HSE06 gives Rb6ICl5 (C2/m, monoclinic) a calculated least direct gap of 5.46 eV, a calculated band gap with spin-orbit coupling of 5.21 eV and a calculated least direct gap with spin-orbit coupling of 5.21 eV. r2SCAN+U predicts that Mn2FeO5 (Cmcm, orthorhombic) has a site moments (Mn) of 3.02 μB and a site moments (Fe) of -3.87 μB.